Calculated properties

r²SCAN gives As3Ga4P (P3m1) a unit cell volume of 176.8 Å³, a number of formula units Z of 1 and a volume per atom of 22.10 Å³.
r²SCAN gives Ba3O15Sr2Ti5 (C2/m) a cell volume (50 atoms) of 621.0 Å³.
DFT-LDA predicts that MoSi2-type Al2Fe has a volume of the unit cell (6 atoms) of 72.87 Å³ and a volume per atom of 12.14 Å³.
r²SCAN predicts that Cu3NaS8 (R-3) has a unit cell volume (hexagonal axes, Z = 3) of 622.4 Å³.
r²SCAN predicts that Fe15Ir (Pm-3m) has a unit cell volume of 191.4 Å³ and a number of atoms in the cell of 16.
r²SCAN predicts that HgZn3 (Pnma) has a unit cell volume of 277.4 Å³ and a number of formula units Z of 4.
GGA-PBEsol gives wurtzite ZnTe (P63mc) a cell volume of 111.8 Å³ and a number of formula units Z of 2.
r²SCAN gives Al2CuPt3 (P4/mmm) a cell volume V of 84.00 Å³, a number of formula units Z of 1 and a volume per atom of 14.00 Å³.
r²SCAN gives CuH3K (I4/mcm) a unit cell volume (20 atoms) of 232.0 Å³.
r²SCAN+rVV10 predicts that Ag2HgSnSe4 (I222) has a unit cell volume of 413.6 Å³, a number of formula units Z of 2 and a volume per atom of 25.85 Å³.
SevenNet-0 (machine-learned potential) gives C2HfTa (R-3m) a conventional cell volume (hexagonal axes, 12 atoms) of 142.0 Å³.
r²SCAN predicts that Ag17Bi (C2/m) has a unit-cell volume (72 atoms) of 1313 Å³ and a volume per atom of 18.24 Å³.
r²SCAN+rVV10 predicts that K2CuCrSe4 (Fddd) has a unit-cell volume of 1681 Å³ and a number of atoms in the cell of 64.
DFT-LDA gives GaInSe2 (Pmn2_1) a unit cell volume of 184.0 Å³ and a number of formula units Z of 2.
GFN1-xTB (tight binding) predicts that AlAsGa3InP4 (Cm) has a cell volume V of 456.5 Å³ and a number of formula units Z of 2.
GGA-PBEsol gives F2NbO4Ta (Imm2) a unit cell volume (16 atoms) of 242.9 Å³.